DFT results

- tungsten silicide W2Si (space group Fddd): r2SCAN upshift of the highest-wavenumber Raman line at 1% compressive linear strain 25.5 cm-1